Q: What does r2SCAN+U+rVV10 give for (NH4)2Fe(C2O4)Cl3·2H2O in P21/m, No. 11?
A: The hole effective mass along [010] is 2.6 m0 and the mh* (∥ a) is 5.5 m0.